* ordered AlAs0.25Sb0.75 [Amm2, no. 38]: DFT-PBEsol cell volume (16 atoms) 442.6 Å³, volume per atom 27.66 Å³
* Pt3W [P4/mmm, no. 123]: DFT-PBEsol cell volume 60.24 Å³, number of atoms in the cell 4, volume per atom 15.06 Å³
* Ta2ReRu [Fm-3m]: DFT (r2SCAN) cell volume (Z = 4) 255.0 Å³
* Al2GaIn5N8 [Cm, no. 8]: CHGNet 0.3.0 (machine-learned potential) cell volume 446.1 Å³, number of formula units Z 2, volume per atom 13.94 Å³
* rock-salt AsLa: SCAN cell volume (Z = 4) 237.0 Å³
* O8VZr3 [Pm-3m, no. 221]: DFT (r2SCAN) cell volume 125.7 Å³, number of formula units Z 1
* CaPdSn2 [Cmcm, no. 63]: PET-OMat-S (machine-learned potential) cell volume 408.0 Å³, number of atoms in the cell 16, volume per atom 25.50 Å³
* HfSe2SnTe2 [C2/m, no. 12]: rVV10 cell volume 350.1 Å³, number of formula units Z 2